Calculated properties

According to r²SCAN+rVV10 with HSE06 band edges, a CdBr2/antimonene van der Waals heterostructure has a CBO (top layer − the bottom layer) of -0.0998 eV. According to PET-MAD-S 1.6 (machine-learned potential), Al4GaNP4 (space group Imm2, orthorhombic) has a ΔH_f of -0.68 eV per atom. At the DFT (r2SCAN) level, NbRuAs (space group P-62m, hexagonal) shows a zz component of the Nb electric-field-gradient tensor in its principal axis system of -5.97 ×10²¹ V/m², an EFG asymmetry (Nb) of 0.28, an abs(C_Q) for Nb of 46.2 MHz, a highest-frequency Nb NQR line of 7.65 MHz, a zz component of the Ru electric-field-gradient tensor in its principal axis system of 3.86 ×10²¹ V/m² and an EFG asymmetry (Ru) of 0.10. According to hybrid DFT (HSE06), hydrogen in an interstitial position (H_i) in ceria (CeO2) (space group Fm-3m, cubic) has a zero-phonon line for hole capture in charge state 0 of 2.89 eV, a reorganisation energy λ for hole capture by a centre of charge 0 of 0.68 eV, a mean phonon energy of the q → q + 1 hole-capture transition with q = 0 of 64 meV, a lower bound to the Huang-Rhys S factor for hole capture at a centre in charge state 0 of 10.6, a classical barrier ΔE_b for non-radiative hole capture in the 0 charge state of 1.80 eV and an E_em (radiative h⁺ capture, initial charge 0) of 2.21 eV. At the DFT (r2SCAN) level, Mg2IrSi (space group P63/mmc) shows a ΔH_f of -0.64 eV per atom. According to hybrid DFT (HSE06), K2NiO2 (space group I4/mmm) has a calculated bandgap of 3.98 eV. According to DFT (r2SCAN), Mg2Ge2As3P (space group C2, monoclinic) has an elastic stiffness C11 of 100 GPa, an elastic stiffness C12 of 49.1 GPa, an elastic stiffness C13 of 32.6 GPa, an elastic stiffness C22 of 98.2 GPa, an elastic stiffness C23 of 46.6 GPa and an elastic stiffness C33 of 109 GPa. According to r²SCAN shifted to the HSE06 gap, BaYPuO6 (space group P-31c, trigonal) has a direct absorption onset at α = 1 μm⁻¹ of 3.32 eV, a calculated absorption edge offset above E_g of 0.09 eV, a direct absorption onset at α = 10 μm⁻¹ of 3.67 eV, a direct absorption coefficient at 589 nm of 0.00 per μm and a maximum theoretical PV efficiency for a 0.5-micrometer-thick absorber (direct absorption only) of 2.1 %. At the DFT (r2SCAN) level, YWFe6Co5 (space group Imm2, orthorhombic) shows a Drude plasma energy ħΩ_p of 1.96 eV, a root-mean-square Fermi velocity of 1.73 ×10⁵ m/s, a bulk resistivity × electron mean free path of 26.4 ×10⁻¹⁶ Ω m², an ω_p,min of 1.70 eV, a highest plasma frequency ω_p in any direction of 2.19 eV and a ρλ along the most favorable axis of 21.7 ×10⁻¹⁶ Ω m². According to hybrid DFT (HSE06), Sr3SnRuO7 (space group I4mm) has a calculated bandgap of 0.00 eV. At the r²SCAN shifted to the HSE06 gap level, Cu2HfSeS2 (space group C2/m) shows a refractive index n along [010] at λ = 589 nm of 3.30, a refractive index at 589 nm for light polarized at 32° to a of 3.39 and a n (λ = 589 nm, E at 37° to c) of 3.63. According to r²SCAN+rVV10, RbCaZnI5 (space group C2/c, monoclinic) has a convex hull distance ΔE_hull of 40 meV atom⁻¹, an E_coh of 2.85 eV per atom, a calculated density of 4.06 g cm⁻³ and a spin-orbit-corrected formation energy per atom of -1.334 eV per atom. According to DFT (r2SCAN), NiIr4Ga5 (space group P4/mmm, tetragonal) has a zz component of the Ni electric-field-gradient tensor in its principal axis system of -2.55 ×10²¹ V/m², an EFG asymmetry (Ni) of 0.00, an abs(C_Q) for Ni of 10.0 MHz and a highest-frequency Ni NQR line of 5.00 MHz. According to hybrid DFT (HSE06), CaGaH5 (space group P21, monoclinic) (+1% equibiaxial strain in (001)) has a softest optical mode frequency at q = 0 (negative if unstable) of 63.65 cm^-1. According to DFT (r2SCAN), Zr7N8 (space group P-1, triclinic) has an ε_2 at 0.5 eV excluding the intraband (Drude) term of 24, an ε_2 at 0.75 eV excluding the intraband (Drude) term of 18, an ε_2 at 1 eV excluding the intraband (Drude) term of 30, an ε_2 at 1.25 eV excluding the intraband (Drude) term of 21, an ε_2 at 1.5 eV excluding the intraband (Drude) term of 9.5 and an ε_2 at 2 eV excluding the intraband (Drude) term of 3.4. At the PBEsol with spin–orbit coupling level, Y3Rh2PdSn3 (space group P-62m, hexagonal) shows a median phonon energy weighted by contribution to the resistivity at 77 K of 11 meV. According to DFT (r2SCAN), the (100) surface of BaPd3Sb4 (space group Cmcm) has a surface energy of 0.52 J/m2. At the r²SCAN+rVV10 level, BaPdP2 (space group Amm2) shows a zz component of the Ba electric-field-gradient tensor in its principal axis system of -1.49 ×10²¹ V/m², an EFG asymmetry (Ba) of 0.51, an abs(C_Q) for Ba of 8.51 MHz, a highest-frequency Ba NQR line of 4.43 MHz, a zz component of the P electric-field-gradient tensor in its principal axis system of -4.77 ×10²¹ V/m² and an EFG asymmetry (P) of 0.64. At the DFT (r2SCAN) level, Ta2Ni9Zn (space group P4/mmm, tetragonal) shows an ε_2 at 0.5 eV excluding the intraband (Drude) term of 7.5, an ε_2 at 0.75 eV excluding the intraband (Drude) term of 24, an ε_2 at 1 eV excluding the intraband (Drude) term of 47, an ε_2 at 1.25 eV excluding the intraband (Drude) term of 63, an ε_2 at 1.5 eV excluding the intraband (Drude) term of 54 and an ε_2 at 2 eV excluding the intraband (Drude) term of 36. At the r²SCAN+rVV10 level, Gd10C4Cl17 (space group P-1) shows an electron occupation of the 5d subshell per gadolinium atom of 1.7, an electron occupation of the 4f subshell per gadolinium atom of 7.1, an occupied Gd 4f band centre relative to the VBM of -5.34 eV, an electron occupation of the 2p subshell per carbon atom of 3.2, an occupied C 2p band centre relative to the VBM of -3.53 eV and an electron occupation of the 3p subshell per chlorine atom of 5.4. According to r²SCAN with HSE06 band edges, the germanium self-interstitial (Ge_i) in Li2GeO3 (space group Cmc21, orthorhombic) (remark: further charges may be stable) has an E(2+/0) - E_VBM of 3.75 eV and an E_CBM - E(2+/0) of 1.92 eV. According to GW (G0W0 from HSE06), CsZn2BO3Cl2 (space group R32, rhombohedral) (-0.5% equibiaxial strain in (0001)) has a calculated E_g (direct) of 7.551 eV. According to HSE06 with spin–orbit coupling, conduction-band electrons in Mg2ZnTeO6 (space group R3, rhombohedral) has a 300 K Seebeck coefficient when doped to 1e+18 carriers per cubic centimeter of -369 μV/K, a 300 K Seebeck coefficient when doped to 1e+19 carriers per cubic centimeter of -182 μV/K and a 300 K Seebeck coefficient when doped to 1e+20 carriers per cubic centimeter of -53 μV/K. According to revPBE, rhombohedral Cs4PbBr6 has a ΔH_f of -1.59 eV per atom.